When Si is calculated with revPBE+D3 (remark: D3 may have made this false), the highest Γ phonon frequency (with NAC) is 527 cm^-1. When it is measured, the zone-centre LO phonon is 508 cm⁻¹ (diamond, 290 K).